First-principles data

When KIn(BF4)2 [P-3] is calculated with r²SCAN, the average Bader volume per K atom is 19.8 Å³, the average Bader volume per In atom is 29.0 Å³, the average Bader volume per B atom is 1.0 Å³ and the average Bader volume per F atom is 16.3 Å³.
When Sr<sub>3</sub>Hf<sub>2</sub>VO<sub>9</sub> [C2/m] is calculated with r2SCAN+U, the average Bader volume per Sr atom is 16.4 Å³, the average Bader volume per Hf atom is 9.5 Å³, the average Bader volume per V atom is 6.8 Å³ and the average Bader volume per O atom is 13.4 Å³.
We ran r²SCAN on Rh<sub>2</sub>Ga [Pnma] and found that its average Bader volume per Rh atom is 15.3 Å³ and its average Bader volume per Ga atom is 10.6 Å³.
We ran r²SCAN on BaAgZnF<sub>7</sub> [P2<sub>1</sub>/c] and found that its average Bader volume per Ag atom is 12.3 Å³, its average Bader volume per Ba atom is 23.7 Å³, its average Bader volume per Zn atom is 8.5 Å³ and its average Bader volume per F atom is 13.4 Å³.
We ran r2SCAN+rVV10 on RbYAuTe<sub>3</sub> [Cmcm] and found that its average Bader volume per Rb atom is 28.4 Å³, its average Bader volume per Y atom is 15.8 Å³, its average Bader volume per Au atom is 26.2 Å³ and its average Bader volume per Te atom is 42.5 Å³.
When MgAu<sub>5</sub>Zn [P4/mmm] is calculated with r²SCAN, the average Bader volume per Mg atom is 5.6 Å³, the average Bader volume per Au atom is 21.5 Å³ and the average Bader volume per Zn atom is 10.8 Å³.
We ran r²SCAN on Sr<sub>3</sub>TeO<sub>4</sub>I<sub>2</sub> [Amm2] and found that its average Bader volume per Sr atom is 18.4 Å³, its average Bader volume per Te atom is 19.9 Å³, its average Bader volume per I atom is 47.8 Å³ and its average Bader volume per O atom is 15.6 Å³.
We ran r2SCAN+rVV10 on FrCuCl<sub>3</sub> [C2/c] and found that its average Bader volume per Fr atom is 40.1 Å³, its average Bader volume per Cu atom is 10.6 Å³ and its average Bader volume per Cl atom is 28.5 Å³.
When RbLiLa<sub>2</sub>S<sub>4</sub> [Cmcm] is calculated with r2SCAN+rVV10, the average Bader volume per Rb atom is 28.3 Å³, the average Bader volume per Li atom is 3.5 Å³, the average Bader volume per La atom is 21.5 Å³ and the average Bader volume per S atom is 35.3 Å³.
When Au5InSb2 [P21/m] is calculated with r²SCAN, the average Bader volume per Au atom is 21.6 Å³, the average Bader volume per In atom is 22.9 Å³ and the average Bader volume per Sb atom is 23.1 Å³.
When Ag<sub>3</sub>ScF<sub>6</sub> [P6<sub>3</sub>22] is calculated with r²SCAN, the average Bader volume per Ag atom is 19.2 Å³, the average Bader volume per Sc atom is 8.2 Å³ and the average Bader volume per F atom is 14.4 Å³.
We ran r²SCAN on Sr<sub>2</sub>Mg<sub>12</sub>Ag<sub>5</sub> [R-3m] and found that its average Bader volume per Sr atom is 23.0 Å³, its average Bader volume per Mg atom is 13.6 Å³ and its average Bader volume per Ag atom is 45.8 Å³.
We ran r²SCAN on Ca2VPt3Si4 [P-4m2] and found that its average Bader volume per Ca atom is 12.9 Å³, its average Bader volume per V atom is 12.5 Å³, its average Bader volume per Pt atom is 26.2 Å³ and its average Bader volume per Si atom is 14.6 Å³.
We ran r²SCAN on La<sub>2</sub>MgAu<sub>4</sub>Ge<sub>3</sub> [P-4m2] and found that its average Bader volume per La atom is 22.6 Å³, its average Bader volume per Mg atom is 6.3 Å³, its average Bader volume per Au atom is 26.1 Å³ and its average Bader volume per Ge atom is 18.9 Å³.
We ran r2SCAN+rVV10 on La<sub>3</sub>SbI<sub>3</sub> [I4<sub>1</sub>32] and found that its average Bader volume per La atom is 25.8 Å³, its average Bader volume per Sb atom is 43.1 Å³ and its average Bader volume per I atom is 47.7 Å³.
We ran r²SCAN on LiBa<sub>2</sub>AlGe<sub>2</sub> [Ibam] and found that its average Bader volume per Li atom is 3.9 Å³, its average Bader volume per Ba atom is 31.1 Å³, its average Bader volume per Al atom is 11.9 Å³ and its average Bader volume per Ge atom is 42.2 Å³.
We ran r²SCAN on La<sub>2</sub>Ni<sub>2</sub>Al [P4/mbm] and found that its average Bader volume per La atom is 22.2 Å³, its average Bader volume per Ni atom is 19.5 Å³ and its average Bader volume per Al atom is 23.0 Å³.
We ran r²SCAN on Ti6MnSb2 [P-62m] and found that its average Bader volume per Ti atom is 12.9 Å³, its average Bader volume per Mn atom is 22.9 Å³ and its average Bader volume per Sb atom is 29.6 Å³.
We ran r²SCAN on ScCr<sub>2</sub>Al<sub>4</sub> [I4/mmm] and found that its average Bader volume per Sc atom is 12.1 Å³, its average Bader volume per Cr atom is 15.5 Å³ and its average Bader volume per Al atom is 17.3 Å³.
We ran r²SCAN on BaAu<sub>2</sub>Al<sub>3</sub> [C2/m] and found that its average Bader volume per Ba atom is 28.2 Å³, its average Bader volume per Au atom is 35.8 Å³ and its average Bader volume per Al atom is 11.4 Å³.
When UOS [P4/nmm] is calculated with r²SCAN, the average Bader volume per U atom is 16.8 Å³, the average Bader volume per O atom is 10.6 Å³ and the average Bader volume per S atom is 22.5 Å³.
We ran r²SCAN on MgRh<sub>3</sub>B [P6<sub>3</sub>/mmc] and found that its average Bader volume per Mg atom is 5.5 Å³, its average Bader volume per Rh atom is 18.4 Å³ and its average Bader volume per B atom is 5.5 Å³.
When V<sub>3</sub>CS<sub>3</sub> [P2<sub>1</sub>/m] is calculated with r²SCAN, the average Bader volume per V atom is 8.6 Å³, the average Bader volume per C atom is 11.5 Å³ and the average Bader volume per S atom is 20.7 Å³.
We ran r²SCAN on BaPd<sub>2</sub>GaSn [P4/nmm] and found that its average Bader volume per Ba atom is 25.3 Å³, its average Bader volume per Pd atom is 23.5 Å³, its average Bader volume per Ga atom is 17.6 Å³ and its average Bader volume per Sn atom is 23.8 Å³.